compound  space group  theory  remark  result
sodium chromium nitride Na2CrN2  Ibam  r²SCAN  -  unit-cell volume 263.8 Å³; number of atoms in the cell 20
hawleyite (cadmium monosulfide)  -  PET-MAD-S 1.6 (machine-learned potential)  -  unit-cell volume 203.0 Å³; number of formula units Z 4; volume per atom 25.37 Å³
zirconium tantalum nickel silicide ZrTaNiSi3  Amm2  r²SCAN  -  unit-cell volume (12 atoms) 185.8 Å³; volume per atom 15.48 Å³
Kr  Fm-3m  PET-MAD-S 1.6+D3(BJ) (machine-learned potential)  -  unit-cell volume 188.6 Å³; number of atoms in the cell 4
Mo3S2Se4  P3m1  r²SCAN+D3(BJ)  -  unit-cell volume 181.6 Å³; number of atoms in the cell 9
Pb2V2O11Se2  P-1  PBE+D3  -  unit-cell volume 483.1 Å³; number of atoms in the cell 34
Sr2Au4ZnSn3  P-4m2  r²SCAN  -  unit-cell volume 241.0 Å³; number of formula units Z 1
ordered Ca2SnSe2.5S0.5  C2  DFT-LDA  -  unit-cell volume 591.4 Å³; number of atoms in the cell 24
tungsten molybdenum silicide W2MoSi6  C222  GGA-PBE  -  unit-cell volume 244.7 Å³; number of formula units Z 2; volume per atom 13.59 Å³
barium copper indium sulfide BaCu2InS4  I-42m  GGA-PBEsol  -  unit-cell volume (Z = 2) 343.0 Å³
LaSi2TaO8  I-4m2  GGA-PBEsol  -  unit-cell volume 284.3 Å³; number of formula units Z 2
copper hafnium vanadium oxide Cu2HfVO4  P4/mmm  PET-OMat-S (machine-learned potential)  -  unit-cell volume (8 atoms) 84.93 Å³
hafnium titanium nitride HfTi2N3  P-3m1  GGA-PBE  -  unit-cell volume 62.05 Å³; number of atoms in the cell 6
Co6PtNi  P-6m2  GGA-PBEsol  doubtful: the cell isn't fully relaxed  unit-cell volume 88.72 Å³; number of atoms in the cell 8; volume per atom 11.09 Å³
PbSiGe2  Pmm2  GGA-PBEsol  -  unit-cell volume 104.1 Å³; number of atoms in the cell 4; volume per atom 26.02 Å³
Al4BP5  R3m  DFT-LDA  -  unit-cell volume (hexagonal axes) 548.5 Å³; number of atoms in the cell 30